Rb2SrThS4 (P2/m), Th vacancy, in the growth that favours it most by r2SCAN+rVV10 with HSE06 band edges (remark: further charges may be stable) -> formation energy with the Fermi level at midgap 3.12 eV
Ca₂Hf₇O₁₆ (R3̄), Hfᵢ, growth conditions most conducive to defect formation by r2SCAN with HSE06 band edges -> formation energy with the Fermi level at midgap 0.85 eV
LiAsF₆ (R3̄), Liᵢ, growth conditions most conducive to defect formation by r2SCAN with HSE06 band edges (remark: further charges may be stable) -> formation energy with the Fermi level at midgap -0.27 eV
CuP₂Se (Pbca), Sb_{Se}, growth conditions most conducive to defect formation by r2SCAN+rVV10 with HSE06 band edges (remark: further charges may be stable) -> formation energy with the Fermi level at midgap 1.39 eV
orthorhombic-I ZrO₂ (Pbca), V_{O}, Wyckoff position 8c at (0.13, 0.71, 0.37), growth conditions giving the defect its lowest formation energy by r2SCAN with HSE06 band edges (remark: further charges may be stable) -> formation energy with the Fermi level at midgap -1.22 eV
Rb₂AgNbS₄ (Fddd), Rb_{Ag}, growth conditions most conducive to defect formation by r2SCAN+rVV10 with HSE06 band edges -> formation energy with the Fermi level at midgap 1.90 eV
Cd₄Te₃S (Pmm2), Li_{Cd}, 1b site (0, 0.5, 0.06), under growth conditions most favorable to the defect by r2SCAN+rVV10 with HSE06 band edges -> formation energy with the Fermi level at midgap 0.28 eV
anti-CdCl2-type Cs₂O, V_{O}, growth conditions most conducive to defect formation by r2SCAN+rVV10 with HSE06 band edges (remark: further charges may be stable) -> formation energy with the Fermi level at midgap -0.29 eV
PtI₃ (C2/c), Hᵢ, growth conditions most conducive to defect formation by r2SCAN+rVV10 with HSE06 band edges -> formation energy with the Fermi level at midgap 0.84 eV
rhombohedral AgBiSe2 (R-3m), N on Se's site, in the growth that favours it most by r2SCAN with HSE06 band edges -> formation energy with the Fermi level at midgap 3.27 eV
DyPdBi (F-43m), Dy vacancy, in the growth that favours it most by r2SCAN with HSE06 band edges -> formation energy with the Fermi level at midgap 0.88 eV
Rb₂CuTaSe₄ (Fddd), Ta_{Cu}, growth conditions most conducive to defect formation by r2SCAN+rVV10 with HSE06 band edges (remark: further charges may be stable) -> formation energy with the Fermi level at midgap 1.90 eV
HgCd2Te2Se (Cmc21), Li on Hg's site, in the growth that favours it most by r2SCAN+rVV10 with HSE06 band edges -> formation energy with the Fermi level at midgap 0.26 eV
MgBeO₂ (Pna2₁), V_{O}, 4a site (0.11, 0.15, 0.43), most favorable growth conditions for the defect by r2SCAN with HSE06 band edges (remark: further charges may be stable) -> formation energy with the Fermi level at midgap 0.45 eV
AgGaSiSe₄ (I4̄), F_{Se}, growth conditions most conducive to defect formation by r2SCAN+rVV10 with HSE06 band edges -> formation energy with the Fermi level at midgap 1.54 eV
Ca₂PtSnO₆ (P2₁/c), La_{Ca}, growth conditions most conducive to defect formation by r2SCAN with HSE06 band edges (remark: further charges may be stable) -> formation energy with the Fermi level at midgap 0.38 eV
InSiO3 (P-31m), S on O's site, in the growth that favours it most by r2SCAN with HSE06 band edges (remark: further charges may be stable) -> formation energy with the Fermi level at midgap 2.24 eV
Sr4Bi2O (I4/mmm), O vacancy, in the growth that favours it most by r2SCAN+rVV10 with HSE06 band edges (remark: further charges may be stable; By its imaginary polar vibration the perfect crystal would distort at 0 K, and these numbers are for the undistorted form) -> formation energy with the Fermi level at midgap -0.10 eV
RbTmO₂ (R3̄m), V_{O}, growth conditions most conducive to defect formation by r2SCAN with HSE06 band edges (remark: further charges may be stable) -> formation energy with the Fermi level at midgap 1.33 eV
CuInGeSe₄ (I4̄), V_{In}, growth conditions most conducive to defect formation by r2SCAN+rVV10 with HSE06 band edges (remark: further charges may be stable) -> formation energy with the Fermi level at midgap 1.93 eV
Na₂Ca₃B₅O₈(SO₄)₂(OH)₂Cl (C2/c), V_{Ca}, crystallographic site 4e at (0, 0.39, 0.25), synthesis conditions most favoring the defect by r2SCAN with HSE06 band edges -> formation energy with the Fermi level at midgap 0.47 eV
Cu₂MgGeTe₄ (I4̄2m), Al_{Ge}, growth conditions most conducive to defect formation by r2SCAN+rVV10 with HSE06 band edges -> formation energy with the Fermi level at midgap 0.10 eV
GaAlO₃ (Pna2₁), V_{Al}, 4a site (0.19, 0.16, 0.41), most favorable growth conditions for the defect by r2SCAN with HSE06 band edges -> formation energy with the Fermi level at midgap 4.04 eV
Mg₂Al₄Si₅O₁₈ (Cccm), Be_{Al}, 8k position, fractional coordinates 0.25, 0.25, 0.25, growth optimized for forming this defect by r2SCAN with HSE06 band edges (remark: further charges may be stable) -> formation energy with the Fermi level at midgap 0.33 eV
4H-SiC, V_{Si}, 2a site (0, 0, 0), most favorable growth conditions for the defect by r2SCAN with HSE06 band edges -> formation energy with the Fermi level at midgap 6.27 eV
In₃AlAs₄ (P4̄3m), Mg_{Al}, growth conditions most conducive to defect formation by r2SCAN+rVV10 with HSE06 band edges -> formation energy with the Fermi level at midgap 0.41 eV
Cd₂ZnTe₃ (Cc), Te_{Zn}, growth conditions most conducive to defect formation by r2SCAN+rVV10 with HSE06 band edges -> formation energy with the Fermi level at midgap 1.73 eV
Au₂(Se₂O₅)(SeO₃)₂ (C2/c), Cl_{O}, 8f site at (0.13, 0.05, 0.75), in equilibrium with the host's decomposition products by r2SCAN with HSE06 band edges (remark: further charges may be stable) -> formation energy with the Fermi level at midgap 1.34 eV
Ba₂Ge (Pnma), K_{Ba}, Wyckoff position 4c at (0.02, 0.25, 0.17), growth conditions giving the defect its lowest formation energy by r2SCAN with HSE06 band edges -> formation energy with the Fermi level at midgap 0.41 eV
rhombohedral Sb2Te3 (R-3m), interstitial Te, in the growth that favours it most by r2SCAN+rVV10 with HSE06 band edges -> formation energy with the Fermi level at midgap 1.80 eV
beta-AgVO₃ (Cm), v_{V}, lattice site 2a (0.87 0 0.3), host decomposition products as atomic reservoirs by r2SCAN with HSE06 band edges (remark: further charges may be stable) -> formation energy with the Fermi level at midgap 3.76 eV
β-Si₃N₄ (P6₃/m), Ti_{Si}, growth conditions most conducive to defect formation by r2SCAN with HSE06 band edges -> formation energy with the Fermi level at midgap 1.47 eV